Calculated properties

## Ag7In (No. 225)
DFT-r2SCAN results
mean phonon frequency (Ag): 101 cm-1
mean phonon frequency (In): 108 cm-1

## TiNiCoAl (No. 216), at 8 GPa
SevenNet-l3i5 (machine-learned potential) results
remark: without LO-TO splitting
highest zone-center phonon: 273 cm⁻¹

## CrAlGe (P3212)
DFT-r2SCAN results
nearest neighbours (Al–Ge): 2.62 Å
nearest neighbours (Cr–Ge): 2.63 Å

## BaTcSi3O9 (No. 188)
the spin-polarised Bethe-Salpeter equation (on G0W0's levels from HSE06) results
energy of the lowest d-d exciton by the Bethe-Salpeter equation: 3.45 eV

## ScRhCu2 (No. 28), no spin
DFT-r2SCAN results
volume: 14.1 Å³ per atom

## orthorhombic Ca3AsN
r2SCANh results
magnetic moment: 0.00 μB per atom

## AgIn(SeO3)2 (No. 62)
DFT-HSE06 results
computed least direct gap: 4.70 eV
computed band gap with spin-orbit coupling: 4.62 eV

## K4CuNi3F12 (No. 229)
r2SCAN+U results
magnetic moment: 0.05 μB per atom

## MgAuZn2 (No. 119), (100)-oriented surface, 12.2 Å film
HSEsol+SOC results
density of states within about 0.2 eV of the Fermi level: 0.239 states/eV per atom

## Nb3Ag2 (No. 139)
DFT-r2SCAN results
interband ε2 (3 eV): 19
interband ε2 (5 eV): 11

## AgCd2GaO4 (No. 121), holes
r2SCAN+SOC results
remark: The undoped crystal's own electrons and holes change the coefficient by 10 μV/K or more up to 10²⁰ per cm³ at 300 K, up to 10²¹ at 600 K and up to 10²¹ at 900 K, and the second set's often at heavier doping and lower temperature too. Those values, of which some even have their sign reversed, hang on the overlap, and on giving electrons and holes the same relaxation time. r2SCAN can close a real gap. HSE06 gives these bands a gap of 1.07 eV
Seebeck coefficient at 600 K (doping 1e+18 per cm³): -57 μV/K
Seebeck coefficient at 600 K (doping 1e+19 per cm³): -52 μV/K
Seebeck coefficient at 600 K (doping 1e+20 per cm³): 15 μV/K
Seebeck coefficient at 600 K (doping 1e+21 per cm³): 186 μV/K

## Al(SO4)(OH) (No. 15), electrons in the conduction band
r2SCAN+SOC results
highest power factor over relaxation time (300 K): 2.9 ×10¹⁰ W/(m K² s)
highest power factor over relaxation time (600 K): 8.1 ×10¹⁰ W/(m K² s)
highest power factor over relaxation time (900 K): 15 ×10¹⁰ W/(m K² s)

## ZrCo2Si2 (I4/mmm), neutral Co vacancy, Co-rich
DFT-r2SCAN results
formation energy: 1.41 eV

## Y2InSe (Cmcm)
r2SCAN+rVV10 results
density: 5.98 g/cm³
energy above competing phases: -8 meV/atom
cohesive energy: 4.86 eV/atom
states at Fermi level: 0.43 per eV per atom

## Mn2Ni4GaAl (P4/mmm)
DFT-r2SCAN results
absorption of a small sphere in water (400 to 700 nm): 21 μm²/μm³
absorption of a small sphere in water (700 to 1350 nm): 7.9 μm²/μm³

## TlCu4Se3 (No. 123)
a learned potential, on slabs that it relaxed and DFT didn't results
mean surface energy of the equilibrium shape, from slabs that a learned potential relaxed and DFT didn't: 0.43 J/m²
share of the equilibrium shape on its main form of face, from slabs that a learned potential relaxed and DFT didn't: 70 %
flatness of the equilibrium shape, from slabs that a learned potential relaxed and DFT didn't: 1.457
elongation of the equilibrium shape, from slabs that a learned potential relaxed and DFT didn't: 1
sphericity of the equilibrium shape, from slabs that a learned potential relaxed and DFT didn't: 0.89

## Ca3UNp2N6 (No. 12)
DFT-r2SCAN results
energy above hull: 11 meV/atom
cohesive energy: 5.65 eV/atom
density: 8.30 g/cm³

## Mg5GaSn6 (No. 65)
DFT-r2SCAN results
unscreened plasma energy of free electrons: 7.75 eV
least unscreened plasma energy over polarisations: 6.15 eV
lowest plasmon: 12.97 eV
plasmonic quality −ε1/ε2 at 633 nm: 0.95
sunlight absorbed by an opaque piece: 18 %
daylight through a 10 nm film: 15 %

## Zr5Rh4Pd (P4/mmm)
DFT-r2SCAN results
formation energy: -0.76 eV per atom

## Y3Ni4Ge2Si2 (No. 71)
DFT-r2SCAN results
interband ε2 (3 eV): 14
interband ε2 (5 eV): 9.2

## Y2NbIr4Ge3 (P-4m2)
DFT-r2SCAN results
states at the Fermi level: 0.56 per eV per atom

## YTiIr2Al (No. 119)
DFT-r2SCAN results
plasma frequency: 3.63 eV
rms Fermi velocity: 3.53 ×10⁵ m/s
resistivity times mean free path: 14.3 ×10⁻¹⁶ Ω m²
lowest plasma frequency: 3.29 eV
highest plasma frequency: 3.79 eV
resistivity times mean free path along best axis: 12.7 ×10⁻¹⁶ Ω m²

## MgCdSeS (No. 160)
r2SCAN and r2SCAN+rVV10 results
refractive indices for light polarised (across c): 2.231
refractive indices for light polarised (along c): 2.200

## La2SiO4(CO3) (No. 2), holes
r2SCAN+SOC results
Seebeck coefficient at 600 K (doping 1e+18 per cm³): 719 μV/K
Seebeck coefficient at 600 K (doping 1e+19 per cm³): 521 μV/K
Seebeck coefficient at 600 K (doping 1e+20 per cm³): 324 μV/K
Seebeck coefficient at 600 K (doping 1e+21 per cm³): 136 μV/K